Task: estimate the r2SCAN+rVV10 result for BiLa<sub>3</sub>NSe (space group P2<sub>1</sub>/m, monoclinic).
Answer: average atomic basin volume of lanthanum from Bader analysis 26.9 Å³, average atomic basin volume of bismuth from Bader analysis 52.6 Å³, average atomic basin volume of nitrogen from Bader analysis 17.1 Å³ and average atomic basin volume of selenium from Bader analysis 35.8 Å³

Task: estimate the r2SCAN result for Pd2Ag3Au6 (space group C2/m).
Answer: average atomic basin volume of palladium from Bader analysis 15.8 Å³, average atomic basin volume of silver from Bader analysis 15.3 Å³ and average atomic basin volume of gold from Bader analysis 18.1 Å³

Q: What does r2SCAN give for Co<sub>2</sub>Gd<sub>2</sub>I (space group P-6m2, hexagonal)?
A: The average atomic basin volume of gadolinium from Bader analysis is 20.1 Å³, the average atomic basin volume of cobalt from Bader analysis is 19.4 Å³ and the average atomic basin volume of iodine from Bader analysis is 40.4 Å³.

Q: What does r2SCAN give for Ga<sub>2</sub>Y<sub>5</sub>Sb (space group I4/mcm, tetragonal)?
A: The average atomic basin volume of yttrium from Bader analysis is 19.6 Å³, the average atomic basin volume of gallium from Bader analysis is 33.9 Å³ and the average atomic basin volume of antimony from Bader analysis is 43.8 Å³.

Q: What does r2SCAN give for Mg<sub>2</sub>YCa (space group Fm-3m, cubic)?
A: The average atomic basin volume of calcium from Bader analysis is 16.7 Å³, the average atomic basin volume of yttrium from Bader analysis is 27.9 Å³ and the average atomic basin volume of magnesium from Bader analysis is 36.2 Å³.

Q: What does r2SCAN give for La3Pd3Si (space group C2/m)?
A: The average atomic basin volume of lanthanum from Bader analysis is 23.7 Å³, the average atomic basin volume of palladium from Bader analysis is 26.3 Å³ and the average atomic basin volume of silicon from Bader analysis is 18.9 Å³.

Task: estimate the r2SCAN result for AuRuSr<sub>2</sub>N (space group P4/mmm, tetragonal).
Answer: average atomic basin volume of strontium from Bader analysis 18.4 Å³, average atomic basin volume of ruthenium from Bader analysis 25.4 Å³, average atomic basin volume of gold from Bader analysis 34.6 Å³ and average atomic basin volume of nitrogen from Bader analysis 13.3 Å³

Q: What does r2SCAN give for ULa<sub>2</sub>O<sub>6</sub> (space group Immm, orthorhombic)?
A: The average atomic basin volume of lanthanum from Bader analysis is 17.6 Å³, the average atomic basin volume of uranium from Bader analysis is 14.1 Å³ and the average atomic basin volume of oxygen from Bader analysis is 13.0 Å³.

Q: What does r2SCAN give for PuY<sub>2</sub>TlO<sub>8</sub> (space group Cmmm, orthorhombic)?
A: The average atomic basin volume of thallium from Bader analysis is 17.3 Å³, the average atomic basin volume of yttrium from Bader analysis is 12.8 Å³, the average atomic basin volume of plutonium from Bader analysis is 12.9 Å³ and the average atomic basin volume of oxygen from Bader analysis is 14.9 Å³.

Q: What does r2SCAN give for ZnRu<sub>5</sub>Nb<sub>4</sub> (space group P4/mmm, tetragonal)?
A: The average atomic basin volume of niobium from Bader analysis is 12.9 Å³, the average atomic basin volume of ruthenium from Bader analysis is 18.0 Å³ and the average atomic basin volume of zinc from Bader analysis is 11.8 Å³.

Task: estimate the r2SCAN+rVV10 result for C<sub>7</sub>H<sub>7</sub>BO<sub>3</sub> (space group Cc, monoclinic).
Answer: average atomic basin volume of carbon from Bader analysis 10.4 Å³, average atomic basin volume of hydrogen from Bader analysis 4.8 Å³, average atomic basin volume of boron from Bader analysis 2.0 Å³ and average atomic basin volume of oxygen from Bader analysis 17.7 Å³

Task: estimate the r2SCAN result for VO<sub>2</sub>F (space group P1, triclinic).
Answer: average atomic basin volume of vanadium from Bader analysis 6.4 Å³, average atomic basin volume of oxygen from Bader analysis 14.3 Å³ and average atomic basin volume of fluorine from Bader analysis 13.4 Å³

Q: What does r2SCAN+rVV10 give for MnGeAsO (space group P4/nmm, tetragonal)?
A: The average atomic basin volume of manganese from Bader analysis is 12.3 Å³, the average atomic basin volume of germanium from Bader analysis is 16.0 Å³, the average atomic basin volume of arsenic from Bader analysis is 25.5 Å³ and the average atomic basin volume of oxygen from Bader analysis is 12.2 Å³.

Task: estimate the r2SCAN result for ordered Hf<sub>1.5</sub>Zr<sub>0.5</sub>Pd (space group P4mm, tetragonal).
Answer: average atomic basin volume of hafnium from Bader analysis 17.4 Å³, average atomic basin volume of zirconium from Bader analysis 17.0 Å³ and average atomic basin volume of palladium from Bader analysis 22.6 Å³

Task: estimate the r2SCAN result for NbO<sub>5</sub>As (space group P4/n, tetragonal).
Answer: average atomic basin volume of niobium from Bader analysis 9.3 Å³, average atomic basin volume of arsenic from Bader analysis 7.3 Å³ and average atomic basin volume of oxygen from Bader analysis 14.3 Å³

Q: What does r2SCAN give for MgPt6Sn (space group P4/mmm)?
A: The average atomic basin volume of magnesium from Bader analysis is 4.9 Å³, the average atomic basin volume of platinum from Bader analysis is 17.9 Å³ and the average atomic basin volume of tin from Bader analysis is 13.4 Å³.

Task: estimate the r2SCAN+U result for Mn2AsPO7 (space group Cm).
Answer: average atomic basin volume of manganese from Bader analysis 10.7 Å³, average atomic basin volume of arsenic from Bader analysis 7.2 Å³, average atomic basin volume of phosphorus from Bader analysis 2.8 Å³ and average atomic basin volume of oxygen from Bader analysis 14.5 Å³

Task: estimate the r2SCAN+rVV10 result for Mo<sub>2</sub>WSe<sub>6</sub> (space group P-6m2, hexagonal).
Answer: average atomic basin volume of tungsten from Bader analysis 14.2 Å³, average atomic basin volume of molybdenum from Bader analysis 13.8 Å³ and average atomic basin volume of selenium from Bader analysis 25.0 Å³

Task: estimate the r2SCAN result for ordered MgRuSn<sub>0.5</sub>Ge<sub>0.5</sub> (space group P4mm, tetragonal).
Answer: average atomic basin volume of magnesium from Bader analysis 6.7 Å³, average atomic basin volume of ruthenium from Bader analysis 21.2 Å³, average atomic basin volume of tin from Bader analysis 30.7 Å³ and average atomic basin volume of germanium from Bader analysis 25.2 Å³

Task: estimate the r2SCAN result for RhNb (space group Pmma, orthorhombic).
Answer: average atomic basin volume of niobium from Bader analysis 13.6 Å³ and average atomic basin volume of rhodium from Bader analysis 17.9 Å³

Q: What does r2SCAN give for BaIrSi2 (space group C2221)?
A: The average atomic basin volume of barium from Bader analysis is 24.1 Å³, the average atomic basin volume of iridium from Bader analysis is 25.2 Å³ and the average atomic basin volume of silicon from Bader analysis is 16.1 Å³.

Task: estimate the r2SCAN result for ScMgSn2 (space group I4/mmm).
Answer: average atomic basin volume of scandium from Bader analysis 13.7 Å³, average atomic basin volume of magnesium from Bader analysis 8.6 Å³ and average atomic basin volume of tin from Bader analysis 34.1 Å³

Q: What does r2SCAN give for Zr6MoTe2 (space group P-62m)?
A: The average atomic basin volume of zirconium from Bader analysis is 18.3 Å³, the average atomic basin volume of molybdenum from Bader analysis is 27.3 Å³ and the average atomic basin volume of tellurium from Bader analysis is 30.4 Å³.

Task: estimate the r2SCAN result for ScFeGa2 (space group Pnma).
Answer: average atomic basin volume of scandium from Bader analysis 11.4 Å³, average atomic basin volume of iron from Bader analysis 15.4 Å³ and average atomic basin volume of gallium from Bader analysis 18.8 Å³